Simulation summary

Crystal	Space group	Method	Result
tetragonal K3Ca2H7	I4/mmm, No. 139	r2SCAN shifted to the HSE06 gap	no(589 nm) 1.68; RI at 589 nm (along c) 1.67
cubic AlAs	-	r2SCAN	Al 3p orbital occupancy per atom 1.7; As 4s orbital occupancy per atom 1.4; normalized first moment of the occupied As 4s projected density of states about the VBM -10.69 eV; As 4p orbital occupancy per atom 3.9; normalized first moment of the occupied As 4p projected density of states about the VBM -2.50 eV
orthorhombic PrNiGe2	Cmcm, No. 63	r2SCAN	Ge 4p orbital occupancy per atom 2.8; occupied Ge 4p band center relative to the Fermi level -3.23 eV
TaNb5Rh2	P-4m2	r2SCAN	shortest Nb–Nb bond length 2.56 Å; distance between the nearest tantalum and niobium atoms 2.58 Å; distance between the nearest tantalum and rhodium atoms 2.87 Å